First-principles data

According to HSE06+SOC, holes in InI (Cmcm) has a S at carrier concentration 1e+18 cm⁻³ and T = 300 K of 401 uV/K, a S at carrier concentration 1e+19 cm⁻³ and T = 300 K of 213 uV/K, a S at carrier concentration 1e+20 cm⁻³ and T = 300 K of 86 uV/K and a S at carrier concentration 1e+21 cm⁻³ and T = 300 K of 22 uV/K.
At the r²SCAN+SOC level, holes in Ca3InP3 (Pnma) shows a S at carrier concentration 1e+18 cm⁻³ and T = 300 K of 454 uV/K, a S at carrier concentration 1e+19 cm⁻³ and T = 300 K of 265 uV/K, a S at carrier concentration 1e+20 cm⁻³ and T = 300 K of 118 uV/K and a S at carrier concentration 1e+21 cm⁻³ and T = 300 K of 26 uV/K.
According to r²SCAN+SOC, mobile electrons in CdSeO4 (No. 31) has a S at carrier concentration 1e+18 cm⁻³ and T = 300 K of -360 uV/K, a S at carrier concentration 1e+19 cm⁻³ and T = 300 K of -174 uV/K and a S at carrier concentration 1e+20 cm⁻³ and T = 300 K of -50 uV/K.
According to r²SCAN+SOC, mobile electrons in CsK(ClO4)2 (No. 166) has a S at carrier concentration 1e+18 cm⁻³ and T = 300 K of -420 uV/K, a S at carrier concentration 1e+19 cm⁻³ and T = 300 K of -228 uV/K and a S at carrier concentration 1e+20 cm⁻³ and T = 300 K of -77 uV/K.
At the HSE06+SOC level, mobile electrons in Li2BeH4 (No. 14) shows a S at carrier concentration 1e+18 cm⁻³ and T = 300 K of -450 uV/K, a S at carrier concentration 1e+19 cm⁻³ and T = 300 K of -257 uV/K, a S at carrier concentration 1e+20 cm⁻³ and T = 300 K of -98 uV/K and a S at carrier concentration 1e+21 cm⁻³ and T = 300 K of -24 uV/K.
At the HSE06+SOC level, hole carriers in CaSn2F6 (No. 2) shows a S at carrier concentration 1e+18 cm⁻³ and T = 300 K of 652 uV/K, a S at carrier concentration 1e+19 cm⁻³ and T = 300 K of 454 uV/K, a S at carrier concentration 1e+20 cm⁻³ and T = 300 K of 260 uV/K and a S at carrier concentration 1e+21 cm⁻³ and T = 300 K of 85 uV/K.
According to HSE06+SOC, hole carriers in GeF3 (No. 225) has a S at carrier concentration 1e+18 cm⁻³ and T = 300 K of 709 uV/K, a S at carrier concentration 1e+19 cm⁻³ and T = 300 K of 510 uV/K, a S at carrier concentration 1e+20 cm⁻³ and T = 300 K of 312 uV/K and a S at carrier concentration 1e+21 cm⁻³ and T = 300 K of 116 uV/K.
At the r²SCAN+SOC level, holes in Ba2SeS (R-3m) shows a S at carrier concentration 1e+18 cm⁻³ and T = 300 K of 548 uV/K, a S at carrier concentration 1e+19 cm⁻³ and T = 300 K of 354 uV/K, a S at carrier concentration 1e+20 cm⁻³ and T = 300 K of 185 uV/K and a S at carrier concentration 1e+21 cm⁻³ and T = 300 K of 98 uV/K.
According to HSE06+SOC, mobile electrons in Y2SnSe4 (No. 12) has a S at carrier concentration 1e+18 cm⁻³ and T = 300 K of -541 uV/K, a S at carrier concentration 1e+19 cm⁻³ and T = 300 K of -344 uV/K, a S at carrier concentration 1e+20 cm⁻³ and T = 300 K of -159 uV/K and a S at carrier concentration 1e+21 cm⁻³ and T = 300 K of -36 uV/K.
At the r²SCAN+SOC level, mobile electrons in Ba2PtHfO6 (No. 225) shows a S at carrier concentration 1e+18 cm⁻³ and T = 300 K of -644 uV/K, a S at carrier concentration 1e+19 cm⁻³ and T = 300 K of -445 uV/K, a S at carrier concentration 1e+20 cm⁻³ and T = 300 K of -248 uV/K and a S at carrier concentration 1e+21 cm⁻³ and T = 300 K of -81 uV/K.
At the r²SCAN+SOC level, electrons in TaNbO5 (Cc) shows a S at carrier concentration 1e+18 cm⁻³ and T = 300 K of -543 uV/K, a S at carrier concentration 1e+19 cm⁻³ and T = 300 K of -346 uV/K, a S at carrier concentration 1e+20 cm⁻³ and T = 300 K of -165 uV/K and a S at carrier concentration 1e+21 cm⁻³ and T = 300 K of -63 uV/K.
According to r²SCAN+SOC, mobile electrons in Ga3AlO6 (No. 2) has a S at carrier concentration 1e+18 cm⁻³ and T = 300 K of -341 uV/K, a S at carrier concentration 1e+19 cm⁻³ and T = 300 K of -158 uV/K and a S at carrier concentration 1e+20 cm⁻³ and T = 300 K of -44 uV/K.
According to HSE06+SOC, electrons in SrCF (C2/m) has a S at carrier concentration 1e+18 cm⁻³ and T = 300 K of -558 uV/K, a S at carrier concentration 1e+19 cm⁻³ and T = 300 K of -361 uV/K, a S at carrier concentration 1e+20 cm⁻³ and T = 300 K of -176 uV/K and a S at carrier concentration 1e+21 cm⁻³ and T = 300 K of -56 uV/K.
At the r²SCAN+SOC level, hole carriers in ThGeS (No. 139) (remark: The undoped crystal's own electrons and holes change the coefficient by 10 μV/K or more up to 10²¹ per cm³ at 300 K, up to 10²¹ at 600 K and up to 10²¹ at 900 K, and the second set's often at heavier doping and lower temperature too. Those values hang on the overlap, and on giving electrons and holes the same relaxation time. r2SCAN can close a real gap. HSE06 gives these bands no gap) shows a S at carrier concentration 1e+19 cm⁻³ and T = 300 K of 35 uV/K.
At the HSE06+SOC level, hole carriers in Cu2CdSiTe2Se2 (No. 42) shows a S at carrier concentration 1e+18 cm⁻³ and T = 300 K of 404 uV/K, a S at carrier concentration 1e+19 cm⁻³ and T = 300 K of 220 uV/K, a S at carrier concentration 1e+20 cm⁻³ and T = 300 K of 102 uV/K and a S at carrier concentration 1e+21 cm⁻³ and T = 300 K of 62 uV/K.
At the HSE06+SOC level, hole carriers in Sr3WO6 (No. 14) (remark: The holes are so heavy that they may hop rather than move in bands, which the calculation assumes) shows a S at carrier concentration 1e+18 cm⁻³ and T = 300 K of 774 uV/K, a S at carrier concentration 1e+19 cm⁻³ and T = 300 K of 576 uV/K, a S at carrier concentration 1e+20 cm⁻³ and T = 300 K of 377 uV/K and a S at carrier concentration 1e+21 cm⁻³ and T = 300 K of 178 uV/K.
According to r²SCAN+SOC, mobile electrons in SbAsTeSe2 (No. 160) (remark: The undoped crystal's own electrons and holes change the coefficient by 10 μV/K or more up to 10¹⁹ per cm³ at 600 K and up to 10¹⁹ at 900 K, and the second set's often at heavier doping and lower temperature too. Those values hang on the gap, and on giving electrons and holes the same relaxation time. r2SCAN usually makes a gap too narrow. HSE06 gives these bands a gap of 0.32 eV) has a S at carrier concentration 1e+18 cm⁻³ and T = 300 K of -222 uV/K, a S at carrier concentration 1e+19 cm⁻³ and T = 300 K of -100 uV/K and a S at carrier concentration 1e+20 cm⁻³ and T = 300 K of -69 uV/K.
At the r²SCAN+SOC level, mobile electrons in CIPS (CuInP2S6) (No. 9) shows a S at carrier concentration 1e+18 cm⁻³ and T = 300 K of -371 uV/K, a S at carrier concentration 1e+19 cm⁻³ and T = 300 K of -185 uV/K, a S at carrier concentration 1e+20 cm⁻³ and T = 300 K of -58 uV/K and a S at carrier concentration 1e+21 cm⁻³ and T = 300 K of -38 uV/K.
According to r²SCAN+SOC, mobile electrons in SrYAl3O7 (No. 35) has a S at carrier concentration 1e+18 cm⁻³ and T = 300 K of -397 uV/K, a S at carrier concentration 1e+19 cm⁻³ and T = 300 K of -207 uV/K and a S at carrier concentration 1e+20 cm⁻³ and T = 300 K of -66 uV/K.
According to r²SCAN+SOC, mobile electrons in Ag2S (No. 63) has a S at carrier concentration 1e+18 cm⁻³ and T = 300 K of -397 uV/K, a S at carrier concentration 1e+19 cm⁻³ and T = 300 K of -205 uV/K, a S at carrier concentration 1e+20 cm⁻³ and T = 300 K of -60 uV/K and a S at carrier concentration 1e+21 cm⁻³ and T = 300 K of -39 uV/K.
At the HSE06+SOC level, mobile electrons in KAlMo2O8 (No. 164) (remark: The electrons are so heavy that they may hop rather than move in bands, which the calculation assumes) shows a S at carrier concentration 1e+18 cm⁻³ and T = 300 K of -806 uV/K, a S at carrier concentration 1e+19 cm⁻³ and T = 300 K of -607 uV/K, a S at carrier concentration 1e+20 cm⁻³ and T = 300 K of -409 uV/K and a S at carrier concentration 1e+21 cm⁻³ and T = 300 K of -211 uV/K.
At the r²SCAN+SOC level, hole carriers in LuAl3C3 (No. 194) (remark: The undoped crystal's own electrons and holes change the coefficient by 10 μV/K or more up to 10¹⁹ per cm³ at 600 K and up to 10²⁰ at 900 K, and the second set's often at heavier doping and lower temperature too. Those values, of which some even have their sign reversed, hang on the gap, and on giving electrons and holes the same relaxation time. r2SCAN usually makes a gap too narrow. HSE06 gives these bands a gap of 0.70 eV) shows a S at carrier concentration 1e+18 cm⁻³ and T = 300 K of 400 uV/K, a S at carrier concentration 1e+19 cm⁻³ and T = 300 K of 216 uV/K and a S at carrier concentration 1e+20 cm⁻³ and T = 300 K of 72 uV/K.
At the HSE06+SOC level, hole carriers in AuInGeS3 (No. 63) shows a S at carrier concentration 1e+18 cm⁻³ and T = 300 K of 475 uV/K, a S at carrier concentration 1e+19 cm⁻³ and T = 300 K of 279 uV/K, a S at carrier concentration 1e+20 cm⁻³ and T = 300 K of 104 uV/K and a S at carrier concentration 1e+21 cm⁻³ and T = 300 K of 21 uV/K.
At the HSE06+SOC level, mobile electrons in YBiSe3 (No. 11) shows a S at carrier concentration 1e+18 cm⁻³ and T = 300 K of -419 uV/K, a S at carrier concentration 1e+19 cm⁻³ and T = 300 K of -227 uV/K, a S at carrier concentration 1e+20 cm⁻³ and T = 300 K of -82 uV/K and a S at carrier concentration 1e+21 cm⁻³ and T = 300 K of -18 uV/K.
According to r²SCAN+SOC, electrons in HfSe2 (R-3m) (remark: The undoped crystal's own electrons and holes change the coefficient by 10 μV/K or more up to 10¹⁸ per cm³ at 600 K and up to 10¹⁹ at 900 K, and the second set's often at heavier doping and lower temperature too. Those values hang on the gap, and on giving electrons and holes the same relaxation time. r2SCAN usually makes a gap too narrow. HSE06 gives these bands a gap of 0.83 eV) has a S at carrier concentration 1e+18 cm⁻³ and T = 300 K of -536 uV/K, a S at carrier concentration 1e+19 cm⁻³ and T = 300 K of -340 uV/K, a S at carrier concentration 1e+20 cm⁻³ and T = 300 K of -157 uV/K and a S at carrier concentration 1e+21 cm⁻³ and T = 300 K of -45 uV/K.
At the HSE06+SOC level, hole carriers in SrAl2O(BO3)2 (No. 167) (remark: The holes are so heavy that they may hop rather than move in bands, which the calculation assumes) shows a S at carrier concentration 1e+18 cm⁻³ and T = 300 K of 790 uV/K, a S at carrier concentration 1e+19 cm⁻³ and T = 300 K of 592 uV/K, a S at carrier concentration 1e+20 cm⁻³ and T = 300 K of 394 uV/K and a S at carrier concentration 1e+21 cm⁻³ and T = 300 K of 200 uV/K.
At the HSE06 level, mobile electrons in M-fergusonite TmNbO4 shows a S at carrier concentration 1e+18 cm⁻³ and T = 300 K of -663 uV/K, a S at carrier concentration 1e+19 cm⁻³ and T = 300 K of -465 uV/K, a S at carrier concentration 1e+20 cm⁻³ and T = 300 K of -273 uV/K and a S at carrier concentration 1e+21 cm⁻³ and T = 300 K of -119 uV/K.
At the r²SCAN+SOC level, holes in V2O5 (Fdd2) (remark: The holes are so heavy that they may hop rather than move in bands, which the calculation assumes) shows a S at carrier concentration 1e+18 cm⁻³ and T = 300 K of 788 uV/K, a S at carrier concentration 1e+19 cm⁻³ and T = 300 K of 590 uV/K, a S at carrier concentration 1e+20 cm⁻³ and T = 300 K of 392 uV/K and a S at carrier concentration 1e+21 cm⁻³ and T = 300 K of 199 uV/K.
At the HSE06+SOC level, hole carriers in Ca3W2N6 (No. 139) shows a S at carrier concentration 1e+18 cm⁻³ and T = 300 K of -2 uV/K.
According to HSE06+SOC, holes in Ba3Y(BO3)3 (R-3) (remark: The holes are so heavy that they may hop rather than move in bands, which the calculation assumes) has a S at carrier concentration 1e+18 cm⁻³ and T = 300 K of 760 uV/K, a S at carrier concentration 1e+19 cm⁻³ and T = 300 K of 562 uV/K, a S at carrier concentration 1e+20 cm⁻³ and T = 300 K of 363 uV/K and a S at carrier concentration 1e+21 cm⁻³ and T = 300 K of 164 uV/K.
At the r²SCAN+SOC level, mobile electrons in AgInZrS4 (No. 74) (remark: The undoped crystal's own electrons and holes change the coefficient by 10 μV/K or more up to 10¹⁸ per cm³ at 900 K, and the second set's often at heavier doping and lower temperature too. Those values hang on the gap, and on giving electrons and holes the same relaxation time. r2SCAN usually makes a gap too narrow. HSE06 gives these bands a gap of 1.45 eV) shows a S at carrier concentration 1e+18 cm⁻³ and T = 300 K of -383 uV/K, a S at carrier concentration 1e+19 cm⁻³ and T = 300 K of -196 uV/K, a S at carrier concentration 1e+20 cm⁻³ and T = 300 K of -66 uV/K and a S at carrier concentration 1e+21 cm⁻³ and T = 300 K of -52 uV/K.
According to r²SCAN+SOC, mobile electrons in Na2LiAlP2 (No. 64) has a S at carrier concentration 1e+18 cm⁻³ and T = 300 K of -551 uV/K, a S at carrier concentration 1e+19 cm⁻³ and T = 300 K of -355 uV/K, a S at carrier concentration 1e+20 cm⁻³ and T = 300 K of -170 uV/K and a S at carrier concentration 1e+21 cm⁻³ and T = 300 K of -40 uV/K.